Simulation summary

- zirconium rhodium boride ZrRh3B (space group Pm-3m): r2SCAN+rVV10 cell volume V 68.85 Å³, number of formula units Z 1
- nickel aluminum phosphide Ni2AlP (space group P21/c): DFT-PBEsol volume of the conventional unit cell 193.5 Å³, number of atoms in the cell 16
- Ni8GaB15O32 (space group P1): r2SCAN+U unit cell volume (56 atoms) 440.7 Å³
- Mg-Co-Ag compound Mg2CoAg (space group P4/mmm): PET-OMat-S (machine-learned potential) unit cell volume (4 atoms) 64.34 Å³, volume per atom 16.09 Å³
- rubidium gallium hydride RbGaH2 (space group Cmcm): DFT-HSE06 unit cell volume (Z = 4) 327.4 Å³
- Sn2SeTe (space group P4/mmm): DFT-PBEsol cell volume V 115.4 Å³, number of atoms in the cell 4
- K2AgYb3S6 (space group C2/m): SevenNet-l3i5 (machine-learned potential) (remark: doubtful: it relaxed to a cell whose proportions differ from the given one's by over 8%) unit cell volume (Z = 2) 590.4 Å³
- Si16O31 (space group C2): r2SCAN+rVV10 unit cell volume (94 atoms) 1373 Å³, volume per atom 14.61 Å³
- Ga3AlP2As2 (space group Pm): rev-vdW-DF2 cell volume V 177.7 Å³, number of atoms in the cell 8
- hafnium zirconium nitride HfZr3N4 (space group R-3m): DFT-PBEsol conventional cell volume (hexagonal axes, 24 atoms) 280.5 Å³
- Pt2CuAl (space group P4/mmm): DFT-r2SCAN volume of the unit cell (4 atoms) 55.00 Å³
- Ni5GeO4(BO3)2 (space group Pmc21): r2SCAN+U cell volume 334.4 Å³, number of formula units Z 2